Simulation summary

BaMg2P2O8 (P-3), -3% biaxial strain in the (0001) plane
functional: HSE06+BSE
E$_{b}$^exc of the direct-exciton ground state: 1.172 eV
excitation energy of the lowest-lying bright excitonic state: 5.637 eV
index of refraction at 589 nm (excitons included): 1.634

AlBr$_{2}$Cl$_{4}$Lu (P1)
functional: HSE06+BSE
remark: doubtful
E$_{b}$^exc of the direct-exciton ground state: 1.208 eV
excitation energy of the lowest-lying bright excitonic state: 4.559 eV
index of refraction at 589 nm (excitons included): 1.938

AgCsF$_{2}$ (R$\bar{3}$m)
functional: HSE06+BSE
E$_{b}$^exc of the direct-exciton ground state: 3.040 eV
excitation energy of the lowest-lying bright excitonic state: 3.442 eV

Al2TiO5 (Cmcm), on the lattice of Sc2TiO5
functional: HSE06+BSE
E$_{b}$^exc of the direct-exciton ground state: 0.879 eV
excitation energy of the lowest-lying bright excitonic state: 3.678 eV
index of refraction at 589 nm (excitons included): 2.123
experiment: unstrained Al2TiO5 (orthorhombic, Cmcm): refractive index 2.04 (at 589 nm, greatest principal value)